Calculations on Cs3Bi3NpSe8 (R-3m, No. 166) with r2SCAN+rVV10 yield a volume of the unit cell (hexagonal axes) of 1584 Å³ and a number of formula units Z of 3. With r²SCAN, we obtain for Sc3InN4 (Pm-3m, No. 221) a cell volume V of 93.76 Å³ and a number of formula units Z of 1. With PET-OMAD-S+D3(BJ) (machine-learned potential), we obtain for krypton (Kr) (Fm-3m, No. 225) a volume of the unit cell (4 atoms) of 598.0 Å³ and a volume per atom of 149.5 Å³. Calculations on LiCa2YSeS3 (Pnma, No. 62) with r²SCAN yield a unit cell volume (Z = 4) of 736.0 Å³. With GGA-PBE, we obtain for TmAu3 (Pmmn, No. 59) a cell volume of 157.2 Å³, a number of formula units Z of 2 and a volume per atom of 19.65 Å³. Calculations on La3Zr2N4 (P-3m1) with PET-OMAD-S (machine-learned potential) yield a unit cell volume of 153.5 Å³ and a number of atoms in the cell of 9. Calculations on CdZnS2 (R3m, No. 160) with WC yield a cell volume (hexagonal axes) of 266.3 Å³, a number of atoms in the cell of 12 and a volume per atom of 22.19 Å³. Calculations on Mg3Cd2ZnS6 (P3m1, No. 156) with PET-OMat-S+D3(BJ) (machine-learned potential) yield a unit-cell volume (12 atoms) of 273.0 Å³. Calculations on Ba3Ru2O7 (I4/mmm, No. 139) with GGA-PBEsol yield a volume of the conventional unit cell (Z = 2) of 332.5 Å³. With OFR2, we obtain for Ba2HfSe4 (I4/mmm, No. 139) a cell volume V of 422.5 Å³, a number of atoms in the cell of 14 and a volume per atom of 30.18 Å³. Calculations on In4SbP3 (P-43m, No. 215) with LDA yield a volume of the unit cell of 215.1 Å³, a number of atoms in the cell of 8 and a volume per atom of 26.89 Å³. Calculations on cubic antiperovskite Ca3NSb with GGA-PBEsol yield a unit cell volume (5 atoms) of 111.4 Å³. With r2SCAN+rVV10, we obtain for Ta2RuNiSn2 (I-42d, No. 122) a volume of the conventional unit cell (24 atoms) of 443.5 Å³. With GGA-PBEsol, we obtain for Zr6CBi (R-3, No. 148) a cell volume (hexagonal axes) of 496.7 Å³ and a number of atoms in the cell of 24. With r2SCAN+SOC, we obtain for CaScSeS (R3m, No. 160) a volume of the unit cell (hexagonal axes, 12 atoms) of 256.1 Å³. With PET-OMat-S (machine-learned potential), we obtain for TaWMoP3 (P3m1, No. 156) a unit-cell volume of 89.93 Å³, a number of atoms in the cell of 6 and a volume per atom of 14.99 Å³. Calculations on Ba2ZnCu (P4/mmm) with r²SCAN yield a unit-cell volume (Z = 1) of 128.9 Å³ and a volume per atom of 32.23 Å³. With MACE-MPA-0 (machine-learned potential), we obtain for W2Fe3Si (P63/mmc) a cell volume V of 148.6 Å³ and a number of formula units Z of 2. With r2SCAN+rVV10, we obtain for Cs2BaCaSb2 (P-4m2, No. 115) a unit cell volume of 283.9 Å³ and a number of atoms in the cell of 6. Calculations on Rb3PbMg2Cl9 (P-3m1) with r2SCAN+rVV10 yield a volume of the conventional unit cell (Z = 1) of 416.7 Å³. With r2SCAN+rVV10, we obtain for AuSn3Sb2 (Immm, No. 71) a unit-cell volume (Z = 2) of 308.0 Å³ and a volume per atom of 25.67 Å³. Calculations on Cu3Au-type Pt3Pb with EAM (force field) yield a unit cell volume (Z = 1) of 75.13 Å³ and a volume per atom of 18.78 Å³. Calculations on Sb5AlN3As3 (P3m1, No. 156) with GGA-PBEsol yield a unit-cell volume (12 atoms) of 236.2 Å³. With GGA-PBEsol, we obtain for Co2V2Se3S3 (Pm, No. 6) a volume of the conventional unit cell (10 atoms) of 154.9 Å³.